r²SCAN gives monoclinic BaB2S4 (#9) a formation enthalpy of -1.2 eV per atom.
HSE predicts that O vacancy in parawollastonite (CaSiO3) (P21/c) (site 4e at 0.24 0.63 0.01) has an ε(+2/0) − E_v of 3.49 eV, an E_c − ε(+2/0) of 3.22 eV, an acceptor ionization energy (0/−1) of 6.64 eV and an E_c − ε(0/−1) of 0.07 eV.
DD-RSH-CAM predicts that Mg on Al's site in Ga3Al2P3S3 (Pmm2) (remark: further charges may be stable) has an acceptor ionization energy (0/−1) of 0.87 eV and an E_c − ε(0/−1) of 2.09 eV.
r2SCAN+rVV10 predicts that the sulvanite-type Cu3VSe4 (100)/PbFCl-type LaSF (001) interface has a smallest cross-interface atomic separation of 2.33 Å.